Computed values

Y2Pa2Se7 (Imm2) by r²SCAN shifted to the HSE06 gap => a-axis refractive index at 589 nm 3.15, index of refraction along b at a wavelength of 589 nm 3.52, refractive index along the c axis at 589 nm 3.61
Hf4CO3 (P4/mmm, No. 123) by r²SCAN => calculated Eg 0.0 eV
SrGa2S2Se2 (Cccm, No. 66) by SevenNet-l3i5 (machine-learned potential) => compression modulus 31 GPa
Tl3V2Br9 (P63/mmc, No. 194) by r²SCAN+U+rVV10 => hull distance 0.0 meV atom⁻¹, density ρ 5.76 g/cm³, E_form (SOC) -0.975 eV atom⁻¹
Ni(H2PO4)2·2H2O (P21/c, No. 14) by HSE06 => high-frequency dielectric constant 2.50, index of refraction 1.58, double refraction 0.063, reflectance R (hν < Eg) 0.051, electronic contribution to the polarizability 14.4 Å³ per formula unit
ScCoIn2 (Cmcm, No. 63) by r²SCAN => electric field gradient (EFG) Vzz at scandium nuclei 3.34 ×10²¹ V/m², (Vxx − Vyy)/Vzz at the Sc site 0.17, Sc quadrupolar coupling magnitude 17.8 MHz, highest pure quadrupole resonance frequency of scandium 3.79 MHz, electric field gradient (EFG) Vzz at cobalt nuclei 4.66 ×10²¹ V/m², (Vxx − Vyy)/Vzz at the Co site 0.36
Mg2ZnSe2Te (I-4m2, No. 119) by HSE06 => calculated smallest valence-to-conduction band gap at the same k-point 2.598 eV, directionally averaged hole effective mass (harmonic mean) 0.673 m₀
LaPt2Ge2 (I4/mmm, No. 139) by PBEsol => min. optical phonon freq. at Γ (imag. as negative) -55.38 1/cm
Li4Ta3NbO12 (Im-3m) by SevenNet-0 (machine-learned potential) => formation energy per atom -2.5 eV atom⁻¹
MgBeSe2 (Cm, No. 8) by r²SCAN => constant-volume specific heat capacity at 298 K 0.453 J/(g K)
MgIrO4 (Pnc2) by r²SCAN => bulk modulus divided by modulus of rigidity 1.83, vl 6.21 km/s, shear-wave speed cs 3.50 km/s, average sound speed v_avg 3.89 km/s, Debye temperature 526 K, κL,min 1.5 W m⁻¹ K⁻¹
RbBiOTe (R3m, No. 160) by r²SCAN => min. optical phonon freq. at Γ (imag. as negative) -54.83 1/cm, long-wavelength index of refraction (isotropic average) 2.958
ordered Sn0.6Si0.3Ge0.1 (R3m, No. 160), +1% [11-20] uniaxial strain, lateral dimensions fixed by r²SCAN (remark: without LO-TO splitting) => highest Γ-point phonon frequency 359 1/cm
Y2PtSi3 (P6/mmm, No. 191) by r²SCAN => electric field gradient (EFG) Vzz at silicon nuclei -1.41 ×10²¹ V/m²
La2MgPd5 (I4mm, No. 107) by r²SCAN => interband part of Im ε(ω) at a photon energy of 0.5 eV 49, interband part of Im ε(ω) at a photon energy of 0.75 eV 32, interband part of Im ε(ω) at a photon energy of 1 eV 33, interband part of Im ε(ω) at a photon energy of 1.25 eV 30, interband part of Im ε(ω) at a photon energy of 1.5 eV 24, interband part of Im ε(ω) at a photon energy of 2 eV 13
ScNi12 (I4/mmm, No. 139) by r²SCAN+SOC => spin magnetisation 0.55 T
Mg4SSe2Te (C2, No. 5) by WC (remark: doubtful: it includes the strain energy of another functional's geometry) => relative energy vs. I-42m ordering 5.523 meV atom⁻¹
Na4Pa3NbN8 (R-3m) by r²SCAN shifted to the HSE06 gap => calculated onset–gap separation (E_onset − E_gap) 0.38 eV, photon energy at which the direct absorption coefficient reaches 10 μm⁻¹ 3.05 eV, direct-transition absorption coefficient α(589 nm) 0.00 per μm, ideal solar cell efficiency η (thickness L = 0.5 μm, direct absorption) 5.0 %
Ho(SeO3)F (P21/c, No. 14), temperature: 600 K by r²SCAN => 50% thermal conductivity accumulation frequency 51 1/cm, 90% thermal conductivity accumulation frequency 211 1/cm
GaPSe2S2 (P222, No. 16) by r²SCAN+rVV10 shifted to the HSE06 gap => photon energy at which the direct absorption coefficient reaches 1 μm⁻¹ 2.91 eV, calculated onset–gap separation (E_onset − E_gap) 0.35 eV, photon energy at which the direct absorption coefficient reaches 10 μm⁻¹ 3.77 eV, direct-transition absorption coefficient α(589 nm) 0.00 per μm, ideal solar cell efficiency η (thickness L = 0.5 μm, direct absorption) 4.7 %
RbCrMo2O8 (P-3) by r²SCAN+U => conduction-band effective mass 2.40 m₀
YAlSn2 (P4/mmm) by r²SCAN => shear elastic modulus 27.7 GPa, modulus of elasticity 73.0 GPa, Poisson ratio (ν) 0.32, density ρ 6.20 g/cm³, bulk modulus of elasticity 66.9 GPa, Ranganathan–Ostoja-Starzewski anisotropy index 0.48
VP4O12 (Pbcn, No. 60) by r²SCAN+U => electric field gradient (EFG) Vzz at vanadium nuclei 6.86 ×10²¹ V/m², (Vxx − Vyy)/Vzz at the V site 0.06, V quadrupolar coupling magnitude 8.62 MHz, highest pure quadrupole resonance frequency of vanadium 1.85 MHz
Sr2Pd3Al5 (Ibam) by r²SCAN => plasma frequency 3.34 eV, r.m.s. Fermi speed 4.46 ×10⁵ m/s, ρ0 × λ 21.1 ×10⁻¹⁶ Ω m², smallest principal plasma frequency 2.84 eV, plasma frequency along the direction where it is highest 3.76 eV, ρλ along the most favorable axis 16.9 ×10⁻¹⁶ Ω m²
ordered Hg0.25Zn0.75Te (Pmn21, No. 31) by r²SCAN and r²SCAN+rVV10 => largest electro-optic tensor element rij 6.76 pm/V, largest product of the cubed refractive index and the Pockels coefficient 173 pm/V, highest n³r normalized by the relative permittivity in the field direction 14.0 pm/V
InSb/CdSe0.3125Te0.6875 heterostructure on InSb(110) by HSE06+SOC => band offset VBM(InSb) − VBM(CdSe0.3125Te0.6875) 0.786 eV, calculated band gap of InSb 0.077 eV, calculated band gap of CdSe0.3125Te0.6875 0.981 eV
BiOCl (001) [P4/nmm] grown on La2Sn2O7 (100) [Fd-3m] by r²SCAN+rVV10 => work of interfacial separation 0.47 J/m², smallest cross-interface atomic separation 2.38 Å, interface dipole (ID) 0.63 eV
Na3PaNp3S8 (R-3m, No. 166) by r²SCAN shifted to the HSE06 gap => refractive index for 589 nm light polarised normal to the c axis 3.00, refractive index along the c axis at 589 nm 2.14
GeGa4STe6 (P-3m1, No. 164), at the lattice parameters of GeIn4STe6 by HSE06 => calculated Eg 0.0 eV
Ag (100) [Fm-3m] grown on Ba4Sb2O (001) [I4/mmm] by r²SCAN+rVV10 (remark: this method failed a lab check: work of separation) => work of interfacial separation 0.836 J/m²
Zr4IrZn (I422, No. 97) by r²SCAN (remark: metallic, and in good metals electrons carry most of the heat) => bulk modulus divided by modulus of rigidity 3.93, vl 4.45 km/s, shear-wave speed cs 1.94 km/s, average sound speed v_avg 2.19 km/s, Debye temperature 241 K, κL,min 0.63 W m⁻¹ K⁻¹
ZrTi2Ga2 (P4/mbm) by r²SCAN => shear elastic modulus 71.1 GPa, modulus of elasticity 177 GPa, Poisson ratio (ν) 0.24, density ρ 6.21 g/cm³, bulk modulus of elasticity 112 GPa, Ranganathan–Ostoja-Starzewski anisotropy index 0.53